DFT results

C6H8N10O10 [P-1, no. 2] by r2SCAN+rVV10 → energy above hull (E_hull) 554 meV per atom, atomisation energy per atom 4.39 eV/atom, D_calc 1.92 g/cc